DFT results

YRu2GeSi, film, in (100) orientation,, thickness ≈ 8 Å by PBEsol+DMFT => electronic heat capacity coefficient γ 7.125 mJ/(mol K²)
Ti3Co4Ag [C2/m] by PBEsol+DMFT => electronic heat capacity coefficient γ 20.712 mJ/(mol K²)
Gd3Ni7B2 [P6_3/mmc] by PBEsol+DMFT at 600 K with a fixed double counting => magnetic ions' share of the states at the poorer edge of the gap by DMFT, taken as 0 if there is no gap or a wide band sets it 0.00 %, electronic heat capacity coefficient by DMFT 15.1 mJ/(mol K²)
Sr2GdMoO6 [P2_1/c] by r2SCAN+U, quasi-harmonic to first order, at constant pressure, with the electrons' part, if any => heat capacity at constant pressure at 300 K by r2SCAN+U 209 J/(mol K)
ZrNbGa6 [P4/mmm] by r2SCAN meta-GGA => energy above hull 4 meV/atom, cohesive energy 4.07 eV/atom, states at Fermi level 0.17 per eV per atom, unenhanced Sommerfeld coefficient 3.12 mJ/(mol K²), density 7.63 g/cm³
Pt2Sn3 in which indium replaces 6 of 12 tin atoms by r2SCAN meta-GGA => volume change on forming from the elements -3.66 %, heat of formation -0.5910 eV/atom, energy above competing phases 0.0304 eV/atom
Ti2FeCo [P4/mmm] by PBEsol+DMFT => electronic heat capacity coefficient γ 12.948 mJ/(mol K²)
IrRh [P-6m2] by r2SCAN meta-GGA => lowest optical phonon at the zone centre (negative if imaginary) 143.6 cm⁻¹, mean linear thermal expansion coefficient at 300 K 7.484 10⁻⁶/K, thermal expansion coefficient across the c axis at 300 K 6.695 10⁻⁶/K, thermal expansion coefficient along the c axis at 300 K 9.063 10⁻⁶/K, mean Grüneisen parameter at 300 K 2.533, heat capacity at constant pressure at 300 K 50.36 J/(mol K)